PBEsol predicts that Th3Ir3Sn2Ge (Amm2) has a volume of the unit cell of 385.7 Å³, a number of formula units Z of 2 and a volume per atom of 21.43 Å³. MACE-MPA-0 (machine-learned potential) predicts that Ta2VMo (Fm-3m) has a unit-cell volume of 263.9 Å³ and a number of atoms in the cell of 16. PBEsol gives Mg3Be4S3Te4 (R3m) a cell volume V (hexagonal axes, 42 atoms) of 947.0 Å³ and a volume per atom of 22.55 Å³. r²SCAN predicts that LiZrPdGa (P-43m) has a conventional cell volume (16 atoms) of 253.5 Å³. PET-OMAD-S (machine-learned potential) gives PbB2Se4 (I422) a unit cell volume of 300.6 Å³ and a number of formula units Z of 2. r²SCANh gives MgUHf22O24N16 (Pm) a unit cell volume (Z = 1) of 890.2 Å³. PBE+D3(BJ) gives ordered MoSe1.25S0.75 (Cm) a unit-cell volume of 450.9 Å³, a number of atoms in the cell of 24 and a volume per atom of 18.79 Å³. r²SCAN predicts that Ag3Mg2AsO6 (P6_3/mcm) has a volume of the conventional unit cell of 289.2 Å³ and a number of formula units Z of 2. rev-vdW-DF2 predicts that BeZn2Te3 (P3m1) has a volume of the unit cell (Z = 1) of 160.5 Å³. PBEsol predicts that YAlN2 (R-3m) has a unit cell volume (hexagonal axes, Z = 3) of 135.4 Å³. r²SCAN+rVV10 gives CsWOF5 (Imm2) a cell volume of 366.7 Å³ and a number of formula units Z of 2. r²SCAN gives Ba4CuAgAu2O8 (I4/mmm) a unit cell volume of 561.7 Å³, a number of atoms in the cell of 32 and a volume per atom of 17.55 Å³. PBE predicts that WMoO6 (P4mm) has a cell volume V of 115.9 Å³ and a number of formula units Z of 1. PBE+D3(BJ) predicts that AlB2N3 (Cm) has a unit cell volume (24 atoms) of 223.2 Å³ and a volume per atom of 9.302 Å³. r²SCAN predicts that Li7BaCo10Al12 (Amm2) has a unit cell volume of 912.0 Å³ and a number of formula units Z of 2. r²SCAN+rVV10 gives V3Se5 (C2/c) a volume of the unit cell (64 atoms) of 1285 Å³. r²SCAN predicts that ZnMg3 (P-6m2) has a volume of the unit cell of 81.31 Å³ and a number of formula units Z of 1. SevenNet-l3i5 (machine-learned potential) predicts that La2Pd6Al (P-3m1) has a unit cell volume of 176.0 Å³, a number of formula units Z of 1 and a volume per atom of 19.55 Å³. r²SCAN+D3(BJ) gives Cu2Te (cuprous telluride) (P2_1/c) a unit cell volume of 206.9 Å³ and a number of atoms in the cell of 12. r²SCAN+D3(BJ) predicts that TiSe3 (titanium triselenide) (P2_1/m) has a conventional cell volume of 172.6 Å³ and a number of atoms in the cell of 8. r²SCAN predicts that Zr6In2ON (I4/mmm) has a unit cell volume of 367.0 Å³ and a number of formula units Z of 2. r²SCAN+rVV10 predicts that Bi2GeTe4 (R-3m) has a volume of the unit cell (hexagonal axes, Z = 3) of 682.3 Å³. PET-MAD-S 1.6 (machine-learned potential) gives ordered Sn0.5Ge0.5 (F-43m) a unit cell volume of 232.6 Å³, a number of atoms in the cell of 8 and a volume per atom of 29.08 Å³. r²SCAN gives Zr3OsO (Cmcm) a conventional cell volume (Z = 4) of 338.4 Å³.